First-principles data

Compound	Space group	Theory	Result
orthorhombic NbMg2N3	Cmce	PET-OMat-S (machine-learned potential)	conventional cell volume 625.2 Å³; number of formula units Z 8; volume per atom 13.02 Å³
trigonal VIn2Te4	P-3m1	r2SCAN+rVV10	cell volume (7 atoms) 230.7 Å³
trigonal CrVGeC	P-3m1	r2SCAN meta-GGA	unit cell volume (Z = 2) 95.12 Å³
LaAgCdP2	P3m1	DFT (PBEsol)	volume of the conventional unit cell 107.8 Å³; number of atoms in the cell 5; volume per atom 21.57 Å³
cubic OsTa	Pm-3m	r2SCAN meta-GGA	volume of the conventional unit cell 31.84 Å³; number of formula units Z 1
triclinic ZrTeFI	P1	HSE06+D3	unit cell volume (16 atoms) 406.9 Å³
tetragonal Ac2SeSBr2	P-4m2	r2SCAN+D3(BJ)	volume of the conventional unit cell 194.3 Å³; number of formula units Z 1
BaCaZn2Ga2	P-3m1	r2SCAN meta-GGA	volume of the unit cell 145.3 Å³; number of atoms in the cell 6
tetragonal AgCuTi4	P4/mmm	HSE06 hybrid DFT	unit cell volume 97.28 Å³; number of formula units Z 1
Ti3CBi	Cmcm	r2SCAN meta-GGA	cell volume 323.2 Å³; number of atoms in the cell 20; volume per atom 16.16 Å³
chalcopyrite ZnSiP2	I-42d	B3LYP	cell volume V (16 atoms) 316.0 Å³
orthorhombic Ga2FeN3	Cmc21	r2SCAN meta-GGA	unit cell volume 272.9 Å³; number of atoms in the cell 24